DFT results

## LaYAc2O6 (P21/c)
DFT (r2SCAN) results
electrons per atom (filled shells, Ac 6d): 1.1
band centre from the valence band top (filled shells, Ac 6d): -1.68 eV
electrons per atom (filled shells, Ac 5f): 0.4
band centre from the valence band top (filled shells, Ac 5f): -1.16 eV
electrons per atom (filled shells, O 2p): 4.8
band centre from the valence band top (filled shells, O 2p): -1.21 eV